DFT results

Formula & Space group & Theory & Result \\
\hline
BI3 & P63/m & HSE06+D3 & volume of the conventional unit cell 290.6 Å³; number of formula units Z 2; volume per atom 36.33 Å³ \\
MnNi$_2$Al$_3$ & P$\bar{3}$m1 & r2SCAN meta-GGA & volume of the conventional unit cell 75.72 Å³; number of atoms in the cell 6; volume per atom 12.62 Å³ \\
Pd3Cd3Al2 & Pmm2 & PET-OMat-S (machine-learned potential) & unit-cell volume (Z = 1) 138.2 Å³ \\
CdSiP2 & I-42d & r²SCANh & unit-cell volume (Z = 4) 338.4 Å³ \\
FeSi$_4$P$_4$ & P1 & DFT (PBEsol) & volume of the conventional unit cell 140.5 Å³; number of atoms in the cell 9 \\
SiGe & Imm2 & Tersoff (force field) & unit cell volume 255.3 Å³; number of formula units Z 6 \\
HfPdTe4 & P-3m1 & r2SCAN meta-GGA & volume of the unit cell (Z = 1) 178.8 Å³; volume per atom 29.79 Å³ \\
HfCoAl2 & Cmcm & r2SCAN meta-GGA & unit cell volume (16 atoms) 243.0 Å³ \\
Zr$_5$CuSn$_3$ & P6$_3$/mcm & SevenNet-l3i5 (machine-learned potential) & cell volume V 384.9 Å³; number of formula units Z 2; volume per atom 21.38 Å³ \\
Cs$_3$ScCl$_6$ & P2$_1$/c & r²SCAN+rVV10 & conventional cell volume 703.2 Å³; number of atoms in the cell 20; volume per atom 35.16 Å³ \\
Hf$_2$NbTi$_2$C$_5$ & Imm2 & DFT (PBEsol) & conventional cell volume (20 atoms) 222.3 Å³ \\
Sr3VO4 & P2/c & HSE06 hybrid DFT & cell volume 240.9 Å³; number of atoms in the cell 16; volume per atom 15.06 Å³ \\